Formula; Space group; Method; Remark; Result
monoclinic Co3RhSe8; C2/m; r2SCAN+rVV10; -; E_f -0.34 eV atom⁻¹
orthorhombic CsTcF5; Pmc21; r²SCAN; -; "T_ord (mean field) 74 K; Curie–Weiss temperature -77 K; magnon bandwidth 13 meV; maximum magnon velocity 5.4 km s⁻¹"
monoclinic BaPt2Sn2; P21/m; r²SCAN; -; B_0 88 GPa
Zr2VW; R-3m; MACE-MPA-0 (machine-learned potential); -; cell volume per atom 18.7 A^3/atom
ZrMnCo2Ir2Al2; P-4m2; r²SCAN; -; "average Zr Bader charge 1.65 e; average Mn Bader charge 0.76 e; average Co Bader charge -0.49 e; average Ir Bader charge -2.61 e; average Al Bader charge 1.90 e"
VAl2W3; P4/mmm; PBEsol; -; B_0 220 GPa
trigonal CsLi2AcBi2; P-3m1; r2SCAN+rVV10; -; "per-atom electron population of the occupied Cs(5p) states 6.0; cesium 5p band centre (filled states only, valence band top at zero) -9.48 eV; per-atom electron population of the occupied Ac(6d) states 2.0; per-atom electron population of the occupied Ac(5f) states 0.4; actinium 5f band centre (filled states only, valence band top at zero) -1.99 eV; per-atom electron population of the occupied Bi(6s) states 1.6"
orthorhombic aluminum orthoniobate; Cmmm; HSE06; -; cell volume per atom 10.2 A^3/atom
Ba3GeO5; P4/ncc; r²SCAN; -; highest infrared-active longitudinal optical mode frequency 769 cm⁻¹
monoclinic Na2Si3P3; C2/m; r²SCAN; -; "⟨V_Bader⟩(Na) 10.4 Å3; ⟨V_Bader⟩(Si) 16.3 Å3; ⟨V_Bader⟩(P) 33.8 Å3"
CaAs2; C2/m; rSCAN; doubtful: it includes the strain energy of another functional's geometry; energy per atom referenced to the P21/m structure 108.5 meV per atom
orthorhombic Co2IrCu3Al3; Fmm2; PBEsol; -; "density of states N(E) averaged over approximately E_F ± 0.4 eV 0.610 states/eV per atom; formation energy referenced to the I4mm phases of CoCuAl and IrCuAl 4.774 meV per atom"